Simulation summary

r²SCAN+U gives VBiSbO6 in C2/c an elastic stiffness C46 of 25.1 GPa.
r²SCAN+rVV10 gives Sr3Au4Sb2 in C2/m an elastic stiffness C46 of -0.3 GPa.